DFT results

We ran PBEsol on GaBP2 [P3m1, No. 156] (remark: doubtful) and found that its mean electronic relative permittivity is 10.51 and its long-wavelength refractive index (mean over directions) is 3.242. We ran PBEsol on tetragonal PbTiO3 [P4mm] (+1.6% biaxial strain in the (001) plane) and found that its mean electronic relative permittivity is 7.475 and its long-wavelength refractive index (mean over directions) is 2.734. Measurements on unstrained PbTiO3 (P4mm) find an electronic permittivity of 7 (300 K). Measurements on unstrained PbTiO3 (tetragonal, P4mm) find a refractive index of 2.75 (at 589 nm). We ran PBEsol on YInN2 [P3m1, No. 156] (remark: doubtful) and found that its mean electronic relative permittivity is 7.954 and its long-wavelength refractive index (mean over directions) is 2.820. When SrCa3Zn2N4 [Amm2, No. 38] is calculated with PBEsol (remark: doubtful), the mean electronic relative permittivity is 6.500 and the long-wavelength refractive index (mean over directions) is 2.550. When RbNa3Br4 [Pm-3m, No. 221] is calculated with PBEsol, the mean electronic relative permittivity is 2.816, the long-wavelength refractive index (mean over directions) is 1.678 and the birefringence (extraordinary less ordinary index) is 0.000. When GaAl2SbAs2 [I-4m2, No. 119] is calculated with PBEsol (remark: doubtful), the mean electronic relative permittivity is 12.48, the mean lattice thermal conductivity at 300 K is 25.80 W/(m K), the lattice thermal conductivity across the c axis at 300 K is 29.81 W/(m K), the mean lattice thermal conductivity at 300 K with a single isotope of each element is 26.15 W/(m K) and the long-wavelength refractive index (mean over directions) is 3.533. We ran PBEsol on cubic perovskite SrTiO3 and found that its mean electronic relative permittivity is 6.357, its long-wavelength refractive index (mean over directions) is 2.521 and its birefringence (extraordinary less ordinary index) is 0.000. Experiment gives it an electronic permittivity of 5.2 (perovskite) and a refractive index of 2.409 (single crystal, at 589 nm). Experiment gives SrTiO3 (phase not stated) a size of the birefringence of 0.0024 (single crystal, fully 18O-substituted, approximate low-temperature maximum, under 1.40 kV/cm along [110], rotating analyzer). When ScInN2 [P4/mmm, No. 123] is calculated with PBEsol (remark: doubtful), the mean electronic relative permittivity is 10.79 and the long-wavelength refractive index (mean over directions) is 3.284. We ran PBEsol on Ga3BP4 [P-43m] (remark: doubtful) and found that its mean electronic relative permittivity is 11.14, its mean lattice thermal conductivity at 300 K is 47.45 W/(m K), its mean lattice thermal conductivity at 300 K with a single isotope of each element is 50.41 W/(m K) and its long-wavelength refractive index (mean over directions) is 3.338. When HfTiO4 [P-421m] is calculated with PBEsol, the mean electronic relative permittivity is 6.154, the long-wavelength refractive index (mean over directions) is 2.481 and the birefringence (extraordinary less ordinary index) is 0.141. Experimentally, HfTiO4 (orthorhombic, Pbcn) has a refractive index of 2.2 (film, at 550 nm, annealed, XPS Hf:Ti 0.38:0.62). When HfO2 [P42/nmc] is calculated with PBE, the mean electronic relative permittivity is 5.024. In the lab, HfO2 (phase not stated) shows an electronic permittivity of 4 (refractive index squared). We ran PBEsol on BaSr2Al3Si3H3 [R3] (remark: doubtful) and found that its mean electronic relative permittivity is 14.50 and its long-wavelength refractive index (mean over directions) is 3.808.